AuPd2Y6 (space group Immm, No. 71); DFT (r2SCAN); calculated bandgap energy 0.00 eV
UTh2La3N6 (space group C2/m, No. 12); hybrid DFT (HSE06); calculated bandgap energy 0.00 eV
Sn2Ni3As2 (space group R-3m, No. 166); DFT (r2SCAN); calculated bandgap energy 0.00 eV
Na4O4C (space group P1, No. 1); hybrid DFT (HSE06); calculated bandgap energy 3.27 eV
MnZn4Te5 (space group P3m1, No. 156); r2SCAN+rVV10; calculated bandgap energy 1.62 eV
ULi5O5 (space group C2/m, No. 12); hybrid DFT (HSE06); calculated bandgap energy 3.89 eV
Al2ZnGeN4 (space group I-42m, No. 121); hybrid DFT (HSE06); calculated bandgap energy 4.20 eV
MgCdTe2 (space group P3m1); GW (G0W0 from r2SCAN); calculated bandgap energy 2.63 eV
PbGe3Se4 (space group Pm, No. 6), start: r²SCAN; GW (G0W0 from r2SCAN); calculated bandgap energy 1.31 eV
Al2RhNb, (110) film, ~8 Å thick, indexed on the ordered crystal's axes; MS-B86bl; calculated bandgap energy 0.00 eV
CoLi4GeO6 (space group C2, No. 5); hybrid DFT (HSE06); calculated bandgap energy 2.86 eV
NaAuC2 (space group P4/mmm), (110) surface, 10.5 Å film; hybrid DFT (HSE06); calculated bandgap energy 2.50 eV
ZnPt6Sb (space group P4/mmm, No. 123), biaxial ε_∥ = +2.4%, (001) plane; LDA (VWN); calculated bandgap energy 0.00 eV
InNaSe2 (space group R-3m, No. 166); hybrid DFT (HSE06); calculated bandgap energy 1.88 eV
AlTaTiC (space group P-6m2, No. 187); HSEsol; calculated bandgap energy 0.00 eV
Rh4ZrLa2As3 (space group P-4m2, No. 115); DFT (r2SCAN); calculated bandgap energy 0.00 eV
SnZn2S4 (space group I-4, No. 82); hybrid DFT (HSE06); calculated bandgap energy 2.58 eV
Co2Ti3WP6O24 (space group R3, No. 146); r2SCAN+U; calculated bandgap energy 0.97 eV
Pb5Se2I6 (space group C2/m, No. 12); r2SCAN+rVV10; calculated bandgap energy 1.89 eV
C24H24MnN6O4 (space group P-1); hybrid DFT (HSE06); calculated bandgap energy 3.45 eV
Ca2Cu2HfS5 (space group C2/m); hybrid DFT (HSE06); calculated bandgap energy 1.02 eV
Ga5InAs6 (space group P31m, No. 157), uniaxial strain ∥ [11-20]: +1.5%; EV93; calculated bandgap energy 0.59 eV
Fe7CoCa3Sr5O24 (space group Cm, No. 8); hybrid DFT (HSE06); calculated bandgap energy 0.00 eV
MoPaSc2O8 (space group Cmmm, No. 65); hybrid DFT (HSE06); calculated bandgap energy 2.08 eV
FeBa3Sb2O6 (space group C2/m, No. 12); hybrid DFT (HSE06); calculated bandgap energy 0.00 eV
Li2RbAsI6 (space group R-3, No. 148); hybrid DFT (HSE06); calculated bandgap energy 3.35 eV
CdHf2O5 (space group Cc); hybrid DFT (HSE06); calculated bandgap energy 4.95 eV
Zn2Au8Mg (space group C2/m, No. 12); DFT (r2SCAN); calculated bandgap energy 0.00 eV
Ga3PtY4 (space group Imm2, No. 44); DFT (r2SCAN); calculated bandgap energy 0.00 eV
HfSeH2 (space group Pmn2_1, No. 31); r2SCAN+SOC; calculated bandgap energy 0.36 eV
Zr12Li25CN23 (space group Cm, No. 8); DFT (r2SCAN); calculated bandgap energy 1.89 eV
Cs2US4 (space group I4/mmm); hybrid DFT (HSE06); calculated bandgap energy 1.40 eV